Calculated properties

Calculations on K on Mg's site in KMgP3O9 (P-6c2) with r2SCAN with HSE06 band edges (remark: further charges may be stable) yield a zero-phonon line for electron capture in charge state 0 of 5.31 eV, a reorganization energy for electron capture by the q = 0 defect of 1.39 eV, a mean phonon energy ħω for electron capture at q = 0 of 88 meV, a lower bound on the HR factor for electron capture at charge 0 of 15.8, a classical energy barrier to non-radiative electron capture by the defect in charge state 0 of 2.74 eV and a PL band maximum ħω_max for radiative capture of a CBM electron in charge state 0 of 3.91 eV.